First-principles data

- ScPt3Ge (P4mm): optB88-vdW cell volume (Z = 1) 93.27 Å³
- WReS2Te2 (Pmn21): r2SCAN+D3(BJ) cell volume 259.3 Å³, number of atoms in the cell 12, volume per atom 21.61 Å³
- Ru2Co (P-3m1, #164): GGA-PBE cell volume (3 atoms) 38.86 Å³, volume per atom 12.95 Å³
- Hf2TaOs (Fm-3m, #225): r2SCAN meta-GGA cell volume (Z = 4) 294.2 Å³
- erbium manganite (ErMnO3) (Pnma, #62): GGA-PBEsol cell volume 212.3 Å³, number of formula units Z 4, volume per atom 10.61 Å³
- Na2Be2O3 (P21/c): GGA-PBEsol cell volume 125.6 Å³, number of formula units Z 2
- AlMoPt6 (P4/mmm, #123): SOGGA cell volume (8 atoms) 117.3 Å³
- In3GaSe6 (R3): DFT-LDA cell volume (hexagonal axes) 718.4 Å³, number of atoms in the cell 30, volume per atom 23.95 Å³
- Se3S (Im-3m, #229): GGA-PBEsol cell volume (Z = 2) 163.0 Å³, volume per atom 20.38 Å³
- AuTeBr7 (Cm, #8): r2SCAN+D4 cell volume (18 atoms) 699.3 Å³
- Co2Cu3Fe3 (Pm, #6): PET-OMat-S (machine-learned potential) cell volume (Z = 1) 92.31 Å³
- Y3InN (Pm-3m, #221): r2SCAN meta-GGA cell volume (5 atoms) 111.2 Å³
- Ca3SbP (Pnma): r2SCAN+rVV10 cell volume 607.2 Å³, number of atoms in the cell 20
- ZnCdGeSiO6 (R3, #146): SevenNet-0+D3(BJ) (machine-learned potential) cell volume (hexagonal axes) 310.6 Å³, number of atoms in the cell 30, volume per atom 10.35 Å³
- KLaIn2Br6 (R3, #146): HSE06 hybrid DFT cell volume (hexagonal axes) 1248 Å³, number of atoms in the cell 30
- ScYTl2Te3S (Pm, #6): WC cell volume 237.9 Å³, number of formula units Z 1